| Compound | Symmetry | Case | Functional | Binding energy E_b of one inserted Cu atom [eV] | Effective volume of one added copper atom [Å^3] | Change in total cell magnetisation on addition of one copper atom [Bohr magnetons] |
|---|---|---|---|---|---|---|
| Rb8Hg2Al5VTe16 | P-42m, #111 | copper interstitial (Cu_i) | r2SCAN+rVV10 | -0.04 | 5.7 | 1 |